Simulation summary

| Compound | Symmetry | Theory | Result |
|---|---|---|---|
| orthorhombic SiS2 | Ibam | MACE-MPA-0+D3(BJ) (machine-learned potential) | volume of the unit cell (Z = 4) 290.3 Å³ |
| As1 In4 P2 Sb1 | C2 | GFN1-xTB (tight binding) | conventional cell volume 915.2 Å³; number of formula units Z 4; volume per atom 28.60 Å³ |
| Br8 Cu1 K1 Y2 | P-1 | r2SCAN+rVV10 | unit cell volume 394.1 Å³; number of atoms in the cell 12 |
| Ti5Si3N | P63/mcm | r2SCAN | conventional cell volume 244.4 Å³; number of atoms in the cell 18 |
| fluorite-type CuAl2 | Fm-3m | PW91 | volume of the unit cell (Z = 4) 194.0 Å³; volume per atom 16.17 Å³ |
| Co3 Ni3 Pt2 | P-4m2 | EAM (force field) | unit cell volume (Z = 1) 93.20 Å³ |
| Cs1 Cu1 Pt2 Si1 | I-4m2 | r2SCAN | unit cell volume 248.7 Å³; number of formula units Z 2; volume per atom 24.87 Å³ |
| MgB2C2 | I4/mcm | PET-OMAD-S (machine-learned potential) | volume of the conventional unit cell (20 atoms) 180.2 Å³ |
| Nb2 S7 Se1 W2 | Pm | PBE+D3(BJ) | unit cell volume 219.3 Å³; number of formula units Z 1 |
| α-PbO2-type GeO2 | Pbcn | MACE-MPA-0 (machine-learned potential) | conventional cell volume (12 atoms) 114.7 Å³; volume per atom 9.557 Å³ |
| Ce1 Hg1 Mg2 | P4/nmm | r2SCAN | unit-cell volume 201.4 Å³; number of formula units Z 2 |
| Cu1 Pd1 Sn2 | Pnnm | PET-OMat-S (machine-learned potential) | conventional cell volume 160.3 Å³; number of formula units Z 2 |
| Co1 Sc1 Si1 | P-62m | r2SCAN | unit cell volume 133.4 Å³; number of atoms in the cell 9 |
| As4 Cd3 Li6 | R3m | r2SCAN | unit-cell volume (hexagonal axes) 734.0 Å³; number of formula units Z 3; volume per atom 18.82 Å³ |
| LiVMoO6 | Cm | r2SCAN | volume of the conventional unit cell (18 atoms) 209.3 Å³ |
| Ga1 Ni4 V1 | P63mc | PBE | conventional cell volume 144.1 Å³; number of atoms in the cell 12; volume per atom 12.01 Å³ |
| ordered YZrZn0.5Cd1.5 | I4mm | PET-MAD-S 1.6 (machine-learned potential) | cell volume V 366.5 Å³; number of atoms in the cell 16; volume per atom 22.90 Å³ |
| cubic perovskite CsGeBr3 | - | PBE | conventional cell volume 176.4 Å³; number of atoms in the cell 5; volume per atom 35.28 Å³ |
| Au1 Ga2 Mg6 | P-62m | PBEsol | conventional cell volume (9 atoms) 176.0 Å³; volume per atom 19.55 Å³ |
| Al1 Be8 O14 Pb2 Ta1 | Pmc21 | r2SCAN | unit cell volume (Z = 2) 460.2 Å³ |
| CsCl-type FeRh | - | PBEsol | unit cell volume (2 atoms) 26.04 Å³; volume per atom 13.02 Å³ |
| ordered GaP0.125As0.875 | Pm | GFN1-xTB (tight binding) | volume of the conventional unit cell 381.6 Å³; number of atoms in the cell 16 |
| Al1 La3 Zn2 | P4/mmm | r2SCAN | volume of the conventional unit cell (6 atoms) 161.2 Å³ |
| V | Im-3m | PBEsol | unit cell volume (2 atoms) 25.88 Å³ |